Task: estimate the r²SCAN result for Sm2Se3O9 (P-1, #2) (remark: 4f levels left out).
Answer: calculated band gap 4.33 eV

Q: What does r²SCAN give for Ba6Na (P-1, #2)?
A: The resistivity × MFP, worst axis is 65.9 ×10⁻¹⁶ Ω m² and the transport spin polarization is -16 %.

Q: What does r²SCAN+rVV10 give for a (11-22)-oriented surface of CdSrCs2I6 (P-3m1, #164)?
A: The surface formation energy is 0.21 J m⁻².

Task: estimate the r²SCAN+U result for FeMgF6 (P-1, #2).
Answer: band gap pressure coefficient 16.5 meV/GPa, calculated hydrostatic deformation potential of the gap (dE_g/dlnV) -0.41 eV, calculated dE_g^dir/d ln V -0.38 eV, d ln μ/d ln V of the magnetic moment μ 0.03 and modulus of hydrostatic compression 24.6 GPa

Q: What does r²SCAN give for Pu5Cr2S12 (C2/m, #12)?
A: The on-site magnetic moment m_Cr is 2.64 μ_B.

Q: What does r²SCAN give for La6MgCu (I4/mmm)?
A: The mean atomic volume is 33.2 Å³ per atom.

Q: What does GGA-PBEsol give for SnCa2O4 (Pbam, #55) (under biaxial strain of +3% in the (001) plane)?
A: The calculated direct band gap is 2.767 eV.
Experimentally, unstrained SnCa2O4 (Pbam) has a band gap of 5.05 eV.

Q: What does r²SCAN give for RbYO2 (R-3m)?
A: The Pugh's ratio B/G is 1.69, the longitudinal sound velocity v_L is 5.60 km/s, the transverse speed of sound is 3.22 km/s, the Debye-averaged speed of sound is 3.58 km/s, the Debye temperature (Θ_D) is 413 K and the minimum lattice thermal conductivity is 1.0 W/m·K.

Q: What does r²SCAN give for Ir3CoLa2P4 (P-4m2, #115)?
A: The d ln μ/d ln V of the magnetic moment μ is 1.82 and the modulus of hydrostatic compression is 165 GPa.

Task: estimate the r²SCAN result for Nb5CrRu10B4 (P4/m).
Answer: V_zz(Cr) 0.72 ×10²¹ V/m², asymmetry parameter η of the Cr EFG tensor 0.00, Cr quadrupolar coupling constant C_Q (absolute value) 2.61 MHz, highest-frequency Cr NQR line 1.31 MHz, V_zz(B) 0.12 ×10²¹ V/m² and asymmetry parameter η of the B EFG tensor 0.93

Task: estimate the r²SCAN+rVV10 result for PtS2 (R-3m, #166).
Answer: CBM effective mass 0.51 m_0

Q: What does r²SCAN + SOC give for ZrPdSr2O6 (P21/c, #14) (remark: The undoped crystal's own electrons and holes change the coefficient by 10 μV/K or more up to 10¹⁸ per cm³ at 900 K, and the second set's often at heavier doping and lower temperature too. Those values hang on the gap, and on giving electrons and holes the same relaxation time. r2SCAN usually makes a gap too narrow. HSE06 gives these bands a gap of 2.92 eV)?
A: The intrinsic conductivity normalised by the scattering time τ along the axis of highest σ at 900 K is 0.0024 ×10¹⁸ per Ω m s, the σ_2/τ (undoped, 900 K) is 0.0021 ×10¹⁸ per Ω m s and the smallest principal value of intrinsic σ/τ at 900 K is 0.0021 ×10¹⁸ per Ω m s.

Q: What does r²SCAN give for Ni incorporated on the Fe sublattice in Sn4Pt2Fe (P-1, #2) (1 out of 4)?
A: The unit-cell edge length a is 4.296 angstrom, the lattice parameter b is 4.311 angstrom, the lattice constant c is 9.401 angstrom, the average nearest-neighbor distance at the 8-coordinate dopant site is 2.690 angstrom and the atomic volume change ΔΩ/Ω_0 is -0.669 %.

Q: What does r²SCAN+U+rVV10 give for CrFeO2F2 (Pmm2, #25)?
A: The 2p-projected electron count per F site in the occupied bands is 5.6 and the band center ε_2p − E_VBM of occupied F states is -4.36 eV.

Q: What does SevenNet-l3i5 (machine-learned potential) give for PdMnTiZr (P4mm, #99)?
A: The highest Γ-point phonon frequency of the simulation cell is 250.1 cm-1.

Q: What does r²SCAN+rVV10 give for PbTlI2Br (Cmcm, #63)?
A: The n-type DOS effective mass is 0.88 m_0, the N_c at 300 K is 2.1e+19 cm⁻³, the splitting between the lowest and second-lowest conduction bands is 0.00 eV, the valence-band hole effective mass is 0.74 m_0, the m_h* (DOS) is 0.80 m_0 and the effective valence band density of states (300 K) is 1.8e+19 cm⁻³.

Task: estimate the r²SCAN result for PtFe4Nb (F-43m, #216).
Answer: d ln μ/d ln V of the magnetic moment μ 0.88 and modulus of hydrostatic compression 199 GPa

Task: estimate the GGA-PBEsol result for W3TaHf4Si4 (I-42m, #121) (under biaxial strain of -0.75% in the (001) plane).
Answer: mean atomic volume 16.6 Å³ per atom

Task: estimate the r²SCAN result for Ga2Zr4CN (P-3m1, #164).
Answer: mean atomic volume 16.6 Å³ per atom

Q: What does r²SCAN give for PdCs2F6 (Fm-3m, #225)?
A: The average Bader volume per Cs atom is 34.8 Å3, the average Bader volume per Pd atom is 10.2 Å3 and the average Bader volume per F atom is 15.8 Å3.

Task: estimate the r²SCAN result for SnHgCu2Te4 (C2, #5).
Answer: configurational energy (I-42m ordering taken as zero) 3.182 meV atom⁻¹

Q: What does r²SCAN+rVV10 give for BiLaSe (I4/mmm, #139)?
A: The Fermi-level density of states g(E_F) in the presence of SOC is 0.13 per eV per atom.

Task: estimate the HSE06 + SOC result for Ag2GeSe2S (Cmc21).
Answer: S (undoped, τ ∝ 1/DOS, 600 K) -879 uV/K and S (undoped, τ ∝ 1/DOS, 900 K) -584 uV/K

Q: What does r²SCAN+rVV10, harmonic give for Tb5GeTe4 (I4/m, #87)?
A: The single-axis r.m.s. atomic displacement √⟨u²⟩ of Te at T = 298 K (r2SCAN with van der Waals correction) is 0.0901 angstrom.